Computed values

* triclinic TiNbSbO6 (space group P-1), (001) surface, terminated by a half layer of Sb, with 2 O beneath, from the bulk band edges: r2SCAN conduction band minimum below the vacuum level 3.42 eV
* CuI (space group P-3m1), sheet, 3 layers: HISS+SOC conduction band minimum below the vacuum level 2.38 eV; vs expt.: CuI (F-43m): surface electron affinity = 3 eV